2H-VTe2 was studied in r2SCAN+D3(BJ), where its unit cell volume equals 155.5 Å³ and its number of atoms in the cell equals 6.
Within r2SCAN meta-GGA, Mn7Ni (I4/mmm) (remark: not the ground state; doubtful) is found to have a cell volume V of 166.7 Å³ and a number of formula units Z of 2.